Computed values

## TiCoRhCu [Pmmm]
DFT-r2SCAN results
mean imaginary part of the interband dielectric function from 800 to 2500 nm: 29

## ScPdGe [Pnma]
DFT-r2SCAN results
mean imaginary part of the interband dielectric function from 800 to 2500 nm: 24